First-principles data

Q: What does r2SCAN+U give for manganese(II) selenite (P2_1/c)?
A: The convex hull distance ΔE_hull is 6 meV/atom and the crystallographic density Dx is 4.03 g cm⁻³.

Task: estimate the r2SCAN+rVV10 with HSE06 band edges result for Ba2ZnN2(110)/Ba2ZnSb2(110).
Answer: valence band offset Ev(Ba2ZnN2) − Ev(Ba2ZnSb2) -1.13 eV and conduction band offset Ec(Ba2ZnN2) − Ec(Ba2ZnSb2) -0.56 eV

Q: What does PBEsol give for Pd5SnY (P4/mmm)?
A: The min. optical phonon freq. at Γ (imag. as negative) is 99.94 1/cm, the phonon-limited basal-plane resistivity at 300 K is 7.055 μΩ-cm, the c-axis electron-phonon resistivity at 300 K is 8.044 μΩ-cm, the λep is 0.094 and the electron mean free path λ (300 K) is 35.99 nm.

Task: estimate the r2SCAN result for BiCu2F8Li (I422).
Answer: convex hull distance ΔE_hull 29 meV/atom, cohesive energy (E_coh) 3.84 eV/atom, crystallographic density Dx 5.61 g cm⁻³ and formation energy per atom including spin-orbit coupling -2.236 eV/atom

Q: What does r2SCAN give for Ba6MgPd (Amm2)?
A: The elastic tensor component C11 is 24.3 GPa, the elastic tensor component C12 is 6.7 GPa, the elastic tensor component C13 is 5.0 GPa, the elastic tensor component C22 is 22.4 GPa, the elastic tensor component C23 is 3.2 GPa and the elastic tensor component C33 is 18.7 GPa.

Q: What does r2SCAN give for AlCu2GaS4 (I-4)?
A: The crystallographic density Dx is 3.96 g cm⁻³, the decomposition energy (negative if stable) is 1 meV/atom and the cohesive energy (E_coh) is 4.09 eV/atom.

Task: estimate the r2SCAN result for ordered Sr0.25Ca0.75Sn3 (P4/mmm).
Answer: Re(ε) at 633 nm -32 and ε2 at 633 nm 20

Task: estimate the r2SCAN result for KLa2NbO6 (C2/m) (+1.5% biaxial strain in the (010) plane).
Answer: min. optical phonon freq. at Γ (imag. as negative) 88.94 1/cm

Task: estimate the r2SCAN result for C6Nb5Sc (C2/m).
Answer: modulus of elasticity in shear 210 GPa, modulus of elasticity in tension 508 GPa, Poisson's ratio σ 0.21, crystallographic density Dx 7.08 g cm⁻³, K 289 GPa and AU 0.12

Q: What does HSE06 give for BiBr2Ca3Cl (P4/mmm)?
A: The enthalpy of formation is -1.84 eV/atom.

Q: What does r2SCAN+D3(BJ)-ATM give for BaCa2O4Sr (P4/mmm)?
A: The Γ-point frequency of the computational cell's topmost phonon branch is 389.7 1/cm.

Task: estimate the HSE06 result for Mn on Sc's site in Rb2YScTe4 (P2/m).
Answer: (0/−) thermodynamic transition level above the valence band edge 0.20 eV and (0/−) thermodynamic transition level below the conduction band edge 1.56 eV

Task: estimate the r2SCAN+rVV10 result for AcAtH2 (P-3m1).
Answer: enthalpy of formation -1.02 eV/atom

Q: What does SevenNet-0 (machine-learned potential) give for HfSc2Se4 (Cmmm) (on the lattice of Sc2HfS4)?
A: The min. optical phonon freq. at Γ (imag. as negative) is 59.38 1/cm.

Q: What does r2SCAN give for Sr5Tl3 (I4/mcm)?
A: The calculated E_gap is 0.00 eV.

Q: What does r2SCAN give for CaO5Ti2 (Pmmn) (at 300 K)?
A: The lattice thermal conductivity is 6.0 W/m-K, the isotopically pure lattice thermal conductivity is 6.0 W/m-K, the lattice thermal conductivity at a grain size of 100 nm is 4.9 W/m-K, the lattice contribution to the thermal diffusivity is 2.5 mm²/s, the CV/V is 2.40 MJ/(m³ K) and the heat-capacity-weighted anharmonic linewidth (% of frequency) is 1.8.